DFT results

Task: estimate the r²SCAN result for CeY2S3 (Immm).
Answer: calculated band gap Eg 0.00 eV

Q: What does HSE give for a (100)-oriented slab of TiWCu (thickness: approx. 8 Å, indexing: ordered cell, substitution: Ag for outermost Cu)?
A: The calculated band gap Eg is 0.00 eV.

Q: What does HSE give for Mn2Ni4Zn3 (No. 12)?
A: The calculated band gap Eg is 0.00 eV.

Q: What does HSE give for Ti2Pt2Se7Te (P3m1) (on the lattice of Zr2Pt2Se7Te)?
A: The calculated band gap Eg is 0.00 eV.